ZrTi7N8 [Fm-3m], Ti and Zr on each other's sites, charge: 0 / r2SCAN / site-exchange energy for two neighboring atoms: -0.15 eV